Calculated properties

At the ensemble Monte Carlo (on r2SCAN's valleys corrected by HSE06, with an input set by hand) level, AlGeTe [R$\bar{3}$m] (bands: hse06, direction: fastest, kelvin: 300, field: 20, length: 50, height: 0.01) (remark: with an input chosen by hand) shows a Monte Carlo electron mobility along the field of 560 cm2/V·s.